Simulation summary

r²SCAN predicts that Pd5Ag in No. 65 has an energy above hull of 11 meV/atom, a cohesive energy of 3.91 eV/atom, a states at Fermi level of 1.20 per eV per atom, an unenhanced Sommerfeld coefficient of 16.98 mJ/(mol K²) and a density of 11.58 g/cm³.
r²SCAN gives Ru2ZrAl in No. 123 an energy above hull of 29 meV/atom, a cohesive energy of 6.18 eV/atom, a states at Fermi level of 0.47 per eV per atom, an unenhanced Sommerfeld coefficient of 4.40 mJ/(mol K²) and a density of 8.67 g/cm³.
r2SCAN+rVV10, harmonic, at constant volume predicts that Y3GeN2 in P63/mmc has a harmonic heat capacity at 298 K by r2SCAN of 130.2 J/(mol K).
r2SCAN+rVV10 predicts that Y2ZrTe4 in No. 12 has an energy above hull of 80 meV/atom, a cohesive energy of 4.96 eV/atom, a states at Fermi level of 0.18 per eV per atom, an unenhanced Sommerfeld coefficient of 3.01 mJ/(mol K²), a density of 5.95 g/cm³ and a formation energy with spin-orbit coupling of -1.422 eV/atom.
r²SCAN gives Zr5GaSb2 in No. 140 an energy above hull of 0.0 meV/atom, a cohesive energy of 5.35 eV/atom, a states at Fermi level of 0.52 per eV per atom, an unenhanced Sommerfeld coefficient of 9.76 mJ/(mol K²), a density of 7.47 g/cm³ and a formation energy with spin-orbit coupling of -0.799 eV/atom.
r²SCAN predicts that Hf2ZrCu4Si4 in No. 71 has an energy above hull of 4 meV/atom, a cohesive energy of 5.36 eV/atom, a states at Fermi level of 0.40 per eV per atom, an unenhanced Sommerfeld coefficient of 10.3 mJ/(mol K²), a density of 8.41 g/cm³ and a formation energy with spin-orbit coupling of -0.571 eV/atom.
PET-OMAD-S (machine-learned potential) gives CsCl-type YZn (under 2 GPa pressure) a mean linear thermal expansion coefficient at 300 K of 11.62 10⁻⁶/K, a mean Grüneisen parameter at 300 K of 1.222, a heat capacity at constant pressure at 300 K of 49.10 J/(mol K) and an entropy at 298.15 K of 82.96 J/(mol K).
r2SCAN+rVV10 predicts that Na3NpSn2Te6 in No. 12 has an energy above hull of 22 meV/atom, a cohesive energy of 3.34 eV/atom, a states at Fermi level of 0.33 per eV per atom, an unenhanced Sommerfeld coefficient of 9.2 mJ/(mol K²), a density of 5.76 g/cm³ and a formation energy with spin-orbit coupling of -0.812 eV/atom.
r²SCAN gives Cr5B2P in I4/mcm an energy above hull of 11 meV/atom, a cohesive energy of 4.50 eV/atom, a states at Fermi level of 0.65 per eV per atom, an unenhanced Sommerfeld coefficient of 12.24 mJ/(mol K²) and a density of 6.45 g/cm³.
GGA-PBEsol gives Pd3PtS4 in No. 69 a mean linear thermal expansion coefficient at 300 K of 3.557 10⁻⁶/K, a mean Grüneisen parameter at 300 K of 0.606, a heat capacity at constant pressure at 300 K of 174.64 J/(mol K) and an entropy at 298.15 K of 224.72 J/(mol K).
r²SCAN predicts that V2RhIr in Cmmm has an energy above hull of 39 meV/atom, a cohesive energy of 5.97 eV/atom, a states at Fermi level of 0.86 per eV per atom, an unenhanced Sommerfeld coefficient of 8.08 mJ/(mol K²), a density of 12.11 g/cm³ and a formation energy with spin-orbit coupling of -0.492 eV/atom.
PBEsol+DMFT gives a (111) slab of Fe3As in No. 221 (t_film = 8.3 Å) an electronic heat capacity coefficient γ of 126.92 mJ/(mol K²).